Crystal, Symmetry, Functional, Result
Ga12PdY4, Im-3m, r2SCAN meta-GGA, energy above the convex hull 0.0 meV atom⁻¹; cohesive energy per atom 3.86 eV per atom; Fermi-level density of states 0.19 per eV per atom; bare electronic specific heat coefficient γ 7.5 mJ/(mol K²); calculated density 6.83 g/cm3
Hf2SbZr, Cmcm, r2SCAN meta-GGA, energy above the convex hull 37 meV atom⁻¹; cohesive energy per atom 5.70 eV per atom; Fermi-level density of states 0.51 per eV per atom; bare electronic specific heat coefficient γ 4.80 mJ/(mol K²); calculated density 10.51 g/cm3; formation enthalpy with spin-orbit coupling -0.462 eV per atom
WPdB, Cmcm, r2SCAN meta-GGA, energy above the convex hull 68 meV atom⁻¹; cohesive energy per atom 6.31 eV per atom; Fermi-level density of states 0.38 per eV per atom; bare electronic specific heat coefficient γ 2.67 mJ/(mol K²); calculated density 14.07 g/cm3; formation enthalpy with spin-orbit coupling -0.213 eV per atom
Sr3IrC4, C2/m, r2SCAN meta-GGA, energy above the convex hull 0.0 meV atom⁻¹; cohesive energy per atom 5.61 eV per atom; Fermi-level density of states 0.29 per eV per atom; bare electronic specific heat coefficient γ 5.44 mJ/(mol K²); calculated density 5.53 g/cm3; formation enthalpy with spin-orbit coupling -0.231 eV per atom
Cr3O16P4, Cccm, r2SCAN+U+rVV10, energy above the convex hull 141 meV atom⁻¹; Fermi-level density of states 0.31 per eV per atom; bare electronic specific heat coefficient γ 16.6 mJ/(mol K²); calculated density 2.86 g/cm3
BiCuSr, P-6m2, r2SCAN+rVV10, energy above the convex hull 81 meV atom⁻¹; cohesive energy per atom 3.47 eV per atom; Fermi-level density of states 0.21 per eV per atom; bare electronic specific heat coefficient γ 1.50 mJ/(mol K²); calculated density 7.23 g/cm3; formation enthalpy with spin-orbit coupling -0.576 eV per atom
Ca3Mn2CmO8, P4mm, r2SCAN+U, energy above the convex hull 27 meV atom⁻¹; Fermi-level density of states 0.06 per eV per atom; bare electronic specific heat coefficient γ 0.16 ×10⁻⁴ k_B/K per atom; calculated density 5.93 g/cm3; total moment μ_tot 0.00 μB per formula unit; formation enthalpy with spin-orbit coupling -2.863 eV per atom
TlAuS2, P4/mbm, r2SCAN+rVV10, energy above the convex hull 10 meV atom⁻¹; cohesive energy per atom 3.31 eV per atom; Fermi-level density of states 0.04 per eV per atom; bare electronic specific heat coefficient γ 0.32 mJ/(mol K²); calculated density 7.98 g/cm3; formation enthalpy with spin-orbit coupling -0.205 eV per atom
RuTcTi2, Fm-3m, r2SCAN meta-GGA, energy above the convex hull 0.0 meV atom⁻¹; cohesive energy per atom 6.18 eV per atom; Fermi-level density of states 0.66 per eV per atom; bare electronic specific heat coefficient γ 6.28 mJ/(mol K²); calculated density 8.40 g/cm3
half-Heusler IrMnSb, F-43m, r2SCAN meta-GGA, energy above the convex hull 32 meV atom⁻¹; cohesive energy per atom 4.69 eV per atom; Fermi-level density of states 0.52 per eV per atom; bare electronic specific heat coefficient γ 3.66 mJ/(mol K²); calculated density 10.72 g/cm3; formation enthalpy with spin-orbit coupling -0.379 eV per atom
Ag5Ga7, C2/m, r2SCAN meta-GGA, energy above the convex hull 123 meV atom⁻¹; cohesive energy per atom 2.74 eV per atom; Fermi-level density of states 0.31 per eV per atom; bare electronic specific heat coefficient γ 8.9 mJ/(mol K²); calculated density 7.78 g/cm3
Fe8Sc3Ti, R3m, r2SCAN meta-GGA, energy above the convex hull 0.0 meV atom⁻¹; cohesive energy per atom 4.70 eV per atom; Fermi-level density of states 0.25 per eV per atom; bare electronic specific heat coefficient γ 7.0 mJ/(mol K²); calculated density 6.11 g/cm3